Calculated properties

CrF3·3H2O (R3m, #160) was studied in r2SCAN+U+rVV10, where its electron density-of-states effective mass equals 7.5 m_0, its CB effective density of states at 300 K equals 5.1e+20 per cm³, its separation between the lowest conduction band and the next one of the same spin equals 0.00 eV, its energy distance to the bottom of the conduction band of opposite spin equals 0.70 eV, its hole effective mass m_p* equals 17 m_0 and its valence band DOS mass equals 11 m_0.
NaAgCa2Br6 (R3) was studied in r2SCAN+rVV10, where its electron density-of-states effective mass equals 0.38 m_0, its CB effective density of states at 300 K equals 5.9e+18 per cm³, its gap to the next-higher conduction band equals 1.25 eV, its hole effective mass m_p* equals 7.8 m_0, its valence band DOS mass equals 11 m_0 and its valence-band effective DOS at 300 K equals 9.8e+20 per cm³.